DFT-r2SCAN run on Ta3WMo [C2/m] finished: absorption of a small sphere in water (400 to 700 nm) = 12 μm²/μm³, absorption of a small sphere in water (700 to 1350 nm) = 5.0 μm²/μm³
DFT-HSE06 run on amorphous TeO2, C on O's site (remark: this method missed its lab check; a learned potential made the glass; only 2 of 6 sites gave a value) finished: standard deviation over sites of the vertical level above valence band (charge 0 to +1) = 0.17 eV
r²SCAN+U run on FrMnSe₂O₈ [#12] finished: computed band gap = 1.3 eV
DFT-HSE06 run on V₂CrGaO₆ [#146] finished: computed least direct gap = 2.63 eV
r²SCAN+rVV10 run on TiGeTe4 [Cmc21] finished: elastic constant (C44) = 20.0 GPa, elastic constant (C55) = 24.2 GPa, elastic constant (C66) = 13.8 GPa
r²SCAN+rVV10 with HSE06 band edges run on δ-gallium selenide, chlorine atom occupying a selenium lattice site (Cl_Se), site 2a at 0 0 0.36, in the growth that favours it most finished: formation energy with Fermi level in mid gap = 1.19 eV
r²SCAN+rVV10 run on R-3c Ti2O3(11-20) on Fm-3m CaO(100) finished: shortest distance across = 1.93 Å, interface dipole = 2.46 eV
DFT-r2SCAN run on ordered Mg₀.₅Cd₀.₂₅Zn₀.₂₅S [#121] finished: rms displacement along one axis at 298 K (Mg) = 0.110 Å, rms displacement along one axis at 298 K (Cd) = 0.119 Å, rms displacement along one axis at 298 K (Zn) = 0.110 Å, rms displacement along one axis at 298 K (S) = 0.103 Å